Calculated properties

* Ir2Si (010)/HoNiSb (110) stack: r2SCAN+rVV10 with HSE06 band edges (remark: this method failed a lab check: a barrier's change between two metals on one substrate; 4f levels left out) electron barrier 0.128 eV, hole barrier 0.286 eV
* Fm-3m ThSe(100) on Pnma MgB4(001): r2SCAN+rVV10 with HSE06 band edges (remark: this method failed a lab check: a barrier's change between two metals on one substrate) electron barrier 0.816 eV, hole barrier -0.142 eV
* monolayer phosphorene on RuO2(110): r2SCAN+rVV10 with HSE06 band edges (remark: the sheet didn't stay whole; this method failed a lab check: a barrier's change between two contacts, against spectra) electron barrier 0.341 eV, hole barrier 1.176 eV
* CuPd (110) in contact with Si-terminated La2SiO5 (010): r2SCAN+rVV10 with HSE06 band edges electron barrier 2.58 eV
* monolayer InSe/CuZn (110): r2SCAN+rVV10 with HSE06 band edges (remark: this method failed a lab check: a barrier's change between two contacts, against spectra) electron barrier 0.252 eV, hole barrier 2.16 eV
* a-Ta0.9Al0.1O2.4 deposited on SiGe: r2SCAN with hybrid band edges (remark: a learned potential made the glass; this method failed its lab check) electron barrier 0.949 eV, hole barrier 3.917 eV
* Fm-3m ScAs(100) on C2/c SrGa4O7(110): r2SCAN+rVV10 with HSE06 band edges (remark: this method failed a lab check: a barrier's change between two metals on one substrate) electron barrier 0.480 eV, hole barrier 3.89 eV
* Ti (10-11)/MgMoN2 (10-10) stack, lattice match 2: r2SCAN+rVV10 with HSE06 band edges (remark: this method failed a lab check: a barrier's change between two metals on one substrate) electron barrier 1.16 eV, hole barrier 0.120 eV
* monolayer MoS2/Ti3C2Cl2: r2SCAN+rVV10 with HSE06 band edges (remark: this method failed a lab check: a barrier's change between two contacts, against spectra) electron barrier 0.483 eV, hole barrier 1.595 eV
* GaAs (110)/RhSn interface: r2SCAN with HSE06 band edges (remark: this method failed its lab check) electron barrier 0.70 eV, hole barrier 0.52 eV
* Fm-3m Ir(110) on Pnma GdAlO3(001): r2SCAN+rVV10 with HSE06 band edges (remark: this method failed a lab check: a barrier's change between two metals on one substrate; 4f levels left out) electron barrier 4.30 eV, hole barrier 2.54 eV
* Cr (100)/MgRh2O4 (100) stack: r2SCAN+rVV10 with HSE06 band edges (remark: this method failed a lab check: a barrier's change between two metals on one substrate) electron barrier 0.88 eV, hole barrier 2.23 eV
* α-Ga2O3 (0001)/Mo2N interface: r2SCAN with HSE06 band edges (remark: this method failed its lab check) electron barrier 1.27 eV, hole barrier 3.36 eV
* monolayer GeSe/HfTe2: r2SCAN+rVV10 with HSE06 band edges (remark: this method failed a lab check: a barrier's change between two contacts, against spectra) electron barrier 1.576 eV, hole barrier 0.294 eV
* Zr (0001)/tetragonal HfO2 (101) stack, lattice match 3: r2SCAN+rVV10 with HSE06 band edges (remark: this method failed a lab check: a barrier's change between two metals on one substrate) electron barrier 1.35 eV, hole barrier 4.95 eV
* WSi2(110)/Si(111) interface with Ga substituted for Si, impurity sheet density 1.95×10¹⁴ cm⁻²: r²SCAN (remark: a nearly equal site gives another shift; an idealized interface; this method failed its lab check) electron barrier 0.57 eV, hole barrier 0.21 eV
* Ni(111) on NaF(110) (rock salt structure): r2SCAN+rVV10 with HSE06 band edges electron barrier 3.37 eV
* Fm-3m Pd(111) on R-3m SrZrN2(10-14): r2SCAN+rVV10 with HSE06 band edges (remark: this method failed a lab check: a barrier's change between two metals on one substrate) electron barrier 0.253 eV, hole barrier 0.895 eV
* Si (110)/HfW2 interface: r2SCAN with HSE06 band edges (remark: this method failed its lab check) electron barrier 0.29 eV, hole barrier 0.83 eV
* monolayer ZrSe3/Zr (10-10): r2SCAN+rVV10 with HSE06 band edges (remark: the sheet didn't stay whole; this method failed a lab check: a barrier's change between two contacts, against spectra) electron barrier 0.115 eV, hole barrier 1.109 eV
* VPt2 on 4H-SiC(000-1): r2SCAN with HSE06 band edges (remark: this method failed its lab check) electron barrier 0.93 eV, hole barrier 2.20 eV
* Si (111)/Mo5Si3 interface, with N segregation: r2SCAN with HSE06 band edges (remark: this method failed its lab check) electron barrier 0.52 eV, hole barrier 0.60 eV
* Fm-3m InTe(111) on Fm-3m CdF2(110), fit 3: r2SCAN+rVV10 with HSE06 band edges (remark: this method failed a lab check: a barrier's change between two metals on one substrate) electron barrier 0.426 eV, hole barrier 4.80 eV
* diamond (111)/Nb3Pt interface: r2SCAN with HSE06 band edges (remark: this method failed its lab check) electron barrier 3.95 eV, hole barrier 1.35 eV